Simulation summary

GGA-PBEsol run on As1 Ge1 Ta1 in P4/nmm, tetragonal finished: volume of the conventional unit cell = 99.85 Å³, number of formula units Z = 2